* Sr2BiSbO6 in R-3, No. 148, pressure: 4 GPa: N12 average electron effective mass 0.49 m0
* K2Mg5Sn3 in I4/mmm, No. 139: r²SCAN with spin–orbit coupling (remark: The undoped crystal's own electrons and holes change the coefficient by 10 μV/K or more up to 10²¹ per cm³ at 300 K, up to 10²¹ at 600 K and up to 10²¹ at 900 K, and the second set's often at heavier doping and lower temperature too. Those values, of which some even have their sign reversed, hang on the overlap, and on giving electrons and holes the same relaxation time. r2SCAN can close a real gap. HSE06 gives these bands no gap) intrinsic S at 600 K -29 μV/K, intrinsic S at 900 K -46 μV/K
* amorphous S-Te-Ge (32 at.% Te and 17 at.% Ge, balance S): r²SCAN+rVV10 (remark: a learned potential made the glass) density 3.850 g/cc, elastic modulus 17.543 GPa, CN_avg 2.387, average bond length d_avg 2.380 Å, formation energy per atom -0.087 eV per atom
* Be2Sb2O7 in P-1, No. 2: PBEsol net magnetic moment μ 0.00 μ_B/atom
* LaRh2B2C in I4/mmm, No. 139: PBEsol lowest zone-centre optic mode frequency (negative when imaginary) 108.3 cm⁻¹
* beta-RbMnCl3·2H2O: r²SCAN+U mean Mn spin moment together with the spin it induces in its surroundings 5 Bohr magnetons
* Ta3Nb3Sb2 in Pmm2, No. 25: r²SCAN G 90.2 GPa, Young's modulus E 234 GPa, Poisson ratio (ν) 0.30, density 12.1 g/cc, bulk modulus of elasticity 190 GPa, elastic anisotropy index Aᵁ 0.39
* LaNi2Ga in R-3m, No. 166: MACE-MPA-0 (machine-learned potential) (remark: without LO-TO splitting) highest-frequency Γ mode without LO–TO splitting 223 cm⁻¹